DFT results

* CuSc0.767Al0.233O2 (P63/mmc), random alloy: HSE06 gap from the valence-band maximum to the Γ-point conduction-band edge 3.79 eV, separation between the VBM and the conduction-band edge close to wave vector (0.42, 0.15, 0.06) 3.90 eV
* In0.2Sc1.8Si2O7 (C2/m), random alloy: HSE06 bandgap to the lowest conduction state at the zone-edge wave vector (0, 1, 0) 6.42 eV, separation between the VBM and the conduction-band edge close to wave vector (0.68, 0, −0.45) 6.89 eV
* Y0.625Sc0.375VO4 (I41/amd), random alloy: HSE06 separation between the VBM and the conduction-band edge close to wave vector (0, 0, 0.19) 4.49 eV
* Ba2Sn0.389Zr0.611O4 (I4/mmm), random alloy: HSE06 gap from the valence-band maximum to the Γ-point conduction-band edge 5.29 eV